Computed values

Within r2SCAN, SrCa2Cu3O6 (C2/m) is found to have a conventional cell volume of 291.9 Å³, a number of atoms in the cell of 24 and a volume per atom of 12.16 Å³.
Within SevenNet-l3i5+D3(BJ) (machine-learned potential), NbOBrI2 (C2/m) is found to have a conventional cell volume (20 atoms) of 581.2 Å³.
IrPdSi (Pnma) was studied in r2SCAN, where its conventional cell volume (Z = 4) equals 169.7 Å³.
Within HSE06, AlGeO3 (C2/m) is found to have a conventional cell volume of 211.4 Å³ and a number of atoms in the cell of 20.
Na2LiN9 (C2/m) was studied in optB86b-vdW, where its conventional cell volume (24 atoms) equals 316.4 Å³.
Within r2SCAN, Cr3Si-type V3Pt is found to have a conventional cell volume of 109.8 Å³ and a number of atoms in the cell of 8.
Within PBE, Fe3Co3As2S (P-62m) is found to have a conventional cell volume (9 atoms) of 106.2 Å³.
Within r2SCAN, Mg2CdHgTe4 (I-4) is found to have a conventional cell volume of 552.8 Å³ and a number of formula units Z of 2.
TaCo (Pm-3m) was studied in MACE-MPA-0 (machine-learned potential) (remark: not the ground state), where its conventional cell volume (Z = 1) equals 28.66 Å³.
ScB3N4 (P-43m) was studied in AM05, where its conventional cell volume equals 61.84 Å³ and its number of atoms in the cell equals 8.
Within r2SCAN+rVV10, Rb3AlC8Cl6 (P1) is found to have a conventional cell volume (72 atoms) of 1560 Å³.
Within HSE06, chalcopyrite silver aluminium sulfide (I-42d) is found to have a conventional cell volume (Z = 4) of 341.7 Å³.